{"compound": "YAl3O6", "space_group": "C2/c", "system": "electrons", "method": "r2SCAN with spin–orbit coupling", "thermopower S with 1e+18 carriers/cm³ at 300 K [uV/K]": -408, "thermopower S with 1e+19 carriers/cm³ at 300 K [uV/K]": -217, "thermopower S with 1e+20 carriers/cm³ at 300 K [uV/K]": -71}
{"compound": "Ca2Ir2Si", "space_group": "C2/c", "system": "holes", "method": "HSE06 with spin–orbit coupling", "thermopower S with 1e+18 carriers/cm³ at 300 K [uV/K]": -5, "thermopower S with 1e+19 carriers/cm³ at 300 K [uV/K]": -5, "thermopower S with 1e+20 carriers/cm³ at 300 K [uV/K]": -5, "thermopower S with 1e+21 carriers/cm³ at 300 K [uV/K]": -7}
{"compound": "KLi2BO3", "space_group": "Pnma", "system": "electrons", "method": "HSE06 with spin–orbit coupling", "thermopower S with 1e+18 carriers/cm³ at 300 K [uV/K]": -423, "thermopower S with 1e+19 carriers/cm³ at 300 K [uV/K]": -231, "thermopower S with 1e+20 carriers/cm³ at 300 K [uV/K]": -78}
{"compound": "tetragonal Sr5Sb3F", "space_group": "I4/mcm, #140", "system": "electrons", "method": "HSE06 with spin–orbit coupling", "thermopower S with 1e+18 carriers/cm³ at 300 K [uV/K]": -496, "thermopower S with 1e+19 carriers/cm³ at 300 K [uV/K]": -301, "thermopower S with 1e+20 carriers/cm³ at 300 K [uV/K]": -129, "thermopower S with 1e+21 carriers/cm³ at 300 K [uV/K]": -35}
{"compound": "orthorhombic BaMgAs2", "space_group": "Fmm2, #42", "system": "electrons", "method": "HSE06 with spin–orbit coupling", "thermopower S with 1e+18 carriers/cm³ at 300 K [uV/K]": -180, "thermopower S with 1e+19 carriers/cm³ at 300 K [uV/K]": -142, "thermopower S with 1e+20 carriers/cm³ at 300 K [uV/K]": -38}
{"compound": "tetragonal TaTe4", "space_group": "P4/mcc, #124", "system": "electrons", "method": "HSE06 with spin–orbit coupling", "thermopower S with 1e+18 carriers/cm³ at 300 K [uV/K]": -4, "thermopower S with 1e+19 carriers/cm³ at 300 K [uV/K]": -4, "thermopower S with 1e+20 carriers/cm³ at 300 K [uV/K]": -4, "thermopower S with 1e+21 carriers/cm³ at 300 K [uV/K]": -5}
{"compound": "rhombohedral AlN", "space_group": "R3m, #160", "system": "electrons", "method": "r2SCAN with spin–orbit coupling", "thermopower S with 1e+18 carriers/cm³ at 300 K [uV/K]": -493, "thermopower S with 1e+19 carriers/cm³ at 300 K [uV/K]": -297, "thermopower S with 1e+20 carriers/cm³ at 300 K [uV/K]": -123, "thermopower S with 1e+21 carriers/cm³ at 300 K [uV/K]": -28}
{"compound": "benitoite-type BaSi4O9", "system": "holes", "method": "HSE06 with spin–orbit coupling", "thermopower S with 1e+18 carriers/cm³ at 300 K [uV/K]": 688, "thermopower S with 1e+19 carriers/cm³ at 300 K [uV/K]": 489, "thermopower S with 1e+20 carriers/cm³ at 300 K [uV/K]": 291, "thermopower S with 1e+21 carriers/cm³ at 300 K [uV/K]": 101}
{"compound": "rhombohedral Bi3In3S8", "space_group": "R-3m, #166", "system": "holes", "method": "HSE06 with spin–orbit coupling", "thermopower S with 1e+18 carriers/cm³ at 300 K [uV/K]": -4, "thermopower S with 1e+19 carriers/cm³ at 300 K [uV/K]": -4, "thermopower S with 1e+20 carriers/cm³ at 300 K [uV/K]": -4, "thermopower S with 1e+21 carriers/cm³ at 300 K [uV/K]": -4}
{"compound": "rhombohedral KPrO2", "space_group": "R-3m, #166", "system": "electrons", "method": "r2SCAN with spin–orbit coupling", "thermopower S with 1e+18 carriers/cm³ at 300 K [uV/K]": -552, "thermopower S with 1e+19 carriers/cm³ at 300 K [uV/K]": -355, "thermopower S with 1e+20 carriers/cm³ at 300 K [uV/K]": -169, "thermopower S with 1e+21 carriers/cm³ at 300 K [uV/K]": -47}
{"compound": "monoclinic Sc3RhC4", "space_group": "C2/m, #12", "system": "holes", "method": "r2SCAN with spin–orbit coupling", "remark": "The undoped crystal's own electrons and holes change the coefficient by 10 μV/K or more up to 10²¹ per cm³ at 300 K, up to 10²¹ at 600 K and up to 10²¹ at 900 K, and the second set's often at heavier doping and lower temperature too. Those values hang on the overlap, and on giving electrons and holes the same relaxation time. r2SCAN can close a real gap", "thermopower S with 1e+18 carriers/cm³ at 300 K [uV/K]": 17, "thermopower S with 1e+19 carriers/cm³ at 300 K [uV/K]": 17, "thermopower S with 1e+20 carriers/cm³ at 300 K [uV/K]": 19, "thermopower S with 1e+21 carriers/cm³ at 300 K [uV/K]": 27}
{"compound": "rhombohedral CuRhS2", "space_group": "R-3m, #166", "system": "electrons", "method": "r2SCAN with spin–orbit coupling", "remark": "The undoped crystal's own electrons and holes change the coefficient by 10 μV/K or more up to 10¹⁹ per cm³ at 900 K, and the second set's often at heavier doping and lower temperature too. Those values hang on the gap, and on giving electrons and holes the same relaxation time. r2SCAN usually makes a gap too narrow. HSE06 gives these bands a gap of 1.65 eV", "thermopower S with 1e+18 carriers/cm³ at 300 K [uV/K]": -519, "thermopower S with 1e+19 carriers/cm³ at 300 K [uV/K]": -323, "thermopower S with 1e+20 carriers/cm³ at 300 K [uV/K]": -144, "thermopower S with 1e+21 carriers/cm³ at 300 K [uV/K]": -42}
{"compound": "rhombohedral ordered Mg0.5Hg0.5O", "space_group": "R-3m, #166", "system": "electrons", "method": "r2SCAN with spin–orbit coupling", "thermopower S with 1e+18 carriers/cm³ at 300 K [uV/K]": -573, "thermopower S with 1e+19 carriers/cm³ at 300 K [uV/K]": -376, "thermopower S with 1e+20 carriers/cm³ at 300 K [uV/K]": -186, "thermopower S with 1e+21 carriers/cm³ at 300 K [uV/K]": -49}
{"compound": "YBi2O4Br", "space_group": "P4/mmm", "system": "holes", "method": "HSE06 with spin–orbit coupling", "thermopower S with 1e+18 carriers/cm³ at 300 K [uV/K]": 556, "thermopower S with 1e+19 carriers/cm³ at 300 K [uV/K]": 359, "thermopower S with 1e+20 carriers/cm³ at 300 K [uV/K]": 176, "thermopower S with 1e+21 carriers/cm³ at 300 K [uV/K]": 68}
{"compound": "triclinic NH4Ge3O4(BO4)", "space_group": "P-1, #2", "system": "electrons", "method": "HSE06 with spin–orbit coupling", "thermopower S with 1e+18 carriers/cm³ at 300 K [uV/K]": -403, "thermopower S with 1e+19 carriers/cm³ at 300 K [uV/K]": -212, "thermopower S with 1e+20 carriers/cm³ at 300 K [uV/K]": -68}
{"compound": "monoclinic Cu2CdSnTe3S", "space_group": "Cm, #8", "system": "electrons", "method": "r2SCAN with spin–orbit coupling", "remark": "The undoped crystal's own electrons and holes change the coefficient by 10 μV/K or more up to 10¹⁸ per cm³ at 300 K, up to 10¹⁹ at 600 K and up to 10¹⁹ at 900 K, and the second set's often at heavier doping and lower temperature too. Those values hang on the gap, and on giving electrons and holes the same relaxation time. r2SCAN usually makes a gap too narrow. HSE06 gives these bands a gap of 0.62 eV", "thermopower S with 1e+18 carriers/cm³ at 300 K [uV/K]": -236, "thermopower S with 1e+19 carriers/cm³ at 300 K [uV/K]": -148, "thermopower S with 1e+20 carriers/cm³ at 300 K [uV/K]": -49}